First-principles data

[PBEsol] monoclinic Ag₅CuSn₂ in Pm: cell volume V (Z = 1) = 139.9 Å³